DFT results

| formula | space group | theory | remark | result |
|---|---|---|---|---|
| α′-NaV2O5 | - | r2SCAN+U | - | net moment m per formula unit 0.00 μB |
| Ba2MnTeO6 | Fm-3m | r2SCAN+U | - | M_tot 0.00 μB per formula unit |
| MnFe3In4O12 | P63/mmc | r2SCAN+U | the magnetic order is undecided | net moment 0.00 μB/formula unit |
| NiCo2SnO6 | R3 | r2SCAN+U+rVV10 | - | magnetic moment 1.0 μB per formula unit |
| GdScO3 | P3m1 | DFT-PBEsol | another spin order may be lower | magnetic moment per formula unit 7.0 μB |
| Zr15VO32 | P1 | DFT (r2SCAN) | the magnetic order is undecided | net moment per formula unit 1.00 μB |
| Hf2VZn | P4/mmm | DFT (r2SCAN) | - | magnetic moment 0.00 μB/formula unit |
| ZrCoP | Pnma | DFT-PBEsol | - | M_tot 0.00 μB per formula unit |
| FeRh2In | R-3m | AM05+SOC | not the ground state | magnetic moment 0.00 μB per formula unit |
| BaNi4Au8 | I4/mmm | DFT (r2SCAN) | - | total magnetic moment 0.00 μB per formula unit |
| Hf3VP4 | P3m1 | WC | - | magnetic moment per formula unit 0.43 μB |
| AgPdRhF6 | P42nm | DFT (r2SCAN) | - | magnetic moment 0.00 μB per formula unit |